First-principles data

Nb3Mo2WRu3Ni3 in P-1, No. 2 was studied in r2SCAN, where its mean distance from W to its 12 nearest neighbours equals 2.724 Å.